compound	space group	functional	remark	result
InYLaGe	#38	HSE06	-	cell volume 222.3 Å³; number of formula units Z 2
In₂RhMg₆	#189	MS1	-	unit-cell volume 186.5 Å³; number of atoms in the cell 9; volume per atom 20.72 Å³
SiGe₃	#156	Tersoff (force field)	-	cell volume V 87.75 Å³; number of formula units Z 1; volume per atom 21.94 Å³
InAgSe₂	#166	r2SCAN	-	cell volume V (hexagonal axes) 270.8 Å³; number of formula units Z 3
Co4GaAlSn2	Pmmm	HSE06	doubtful	unit-cell volume 107.7 Å³; number of formula units Z 1
AlCd₂AgO₄	#121	r2SCAN	-	conventional cell volume (16 atoms) 229.1 Å³
rhombohedral KO₃I	-	r2SCAN	-	cell volume V (hexagonal axes) 264.5 Å³; number of formula units Z 3; volume per atom 17.63 Å³
rock-salt UO	-	PBE	-	unit cell volume (8 atoms) 115.1 Å³
CsCl-type MoTa	-	PBE	-	unit-cell volume 33.69 Å³; number of atoms in the cell 2
CrNi2S4	Fd-3m	SevenNet-l3i5 (machine-learned potential)	-	cell volume (56 atoms) 888.9 Å³
Ga₃PAsSb	#44	LDA	-	cell volume 276.1 Å³; number of formula units Z 2
Ta₃ZrGe₂	#42	PBEsol	-	volume of the conventional unit cell 410.7 Å³; number of atoms in the cell 24
Al₃PdZr₂	#166	rev-vdW-DF2	-	unit cell volume (hexagonal axes) 311.7 Å³; number of formula units Z 3
CrKO₂	#12	SevenNet-0 (machine-learned potential)	-	unit cell volume (Z = 2) 101.6 Å³
Bi₂MnO₆	#162	rMS-RPBEl	not the ground state	volume of the unit cell (Z = 1) 115.8 Å³; volume per atom 12.87 Å³
ZnSrO₂	#62	r2SCAN+D3(BJ)-ATM	-	unit cell volume 217.8 Å³; number of formula units Z 4
Sb	#123	PBEsol	-	unit-cell volume 28.73 Å³; number of atoms in the cell 1
MnFeO₃H	#15	r2SCAN+U+rVV10	-	unit cell volume (Z = 16) 949.4 Å³; volume per atom 9.890 Å³
InAuMg	#216	HSE06	-	unit cell volume (12 atoms) 271.2 Å³
MgGa2GeO6	P21/c	r2SCAN	-	cell volume V 426.4 Å³; number of atoms in the cell 40; volume per atom 10.66 Å³
TaAlSr₄O₈	#65	r2SCAN	-	cell volume (Z = 2) 378.8 Å³
GeTiCSn	#156	MACE-MPA-0 (machine-learned potential)	doubtful: it relaxed to a cell whose proportions differ from the given one's by over 8%	volume of the unit cell (Z = 1) 75.88 Å³; volume per atom 18.97 Å³
C₂₆H₂₂N₄O₆	#2	r2SCAN+rVV10	-	unit cell volume (Z = 1) 523.2 Å³; volume per atom 9.020 Å³
Hf4N3	I4/mmm	PET-OMat-S (machine-learned potential)	-	unit-cell volume (14 atoms) 185.8 Å³; volume per atom 13.27 Å³
WGeSi	Cmcm	SCAN	-	cell volume V 168.6 Å³; number of atoms in the cell 12; volume per atom 14.05 Å³
Cd₃Te₂Cl₂	#199	HSE06	-	unit cell volume (Z = 4) 865.9 Å³
C4Te6	P21/c	rVV10	-	unit cell volume (20 atoms) 547.2 Å³; volume per atom 27.36 Å³
AlZnMg₆Ba₂	#166	r2SCAN	-	volume of the unit cell (hexagonal axes, Z = 3) 877.8 Å³
InGe₂TaO₈	#15	r2SCAN	-	unit-cell volume (48 atoms) 507.4 Å³; volume per atom 10.57 Å³
HgAg₂SiSeS₃	#8	r2SCAN	-	cell volume V 370.1 Å³; number of atoms in the cell 16
Rb₂GeBr₄	#139	r2SCAN	-	volume of the conventional unit cell 514.6 Å³; number of formula units Z 2; volume per atom 36.76 Å³
Cu8Al	I4/mmm	EAM (force field)	-	cell volume V (Z = 2) 215.4 Å³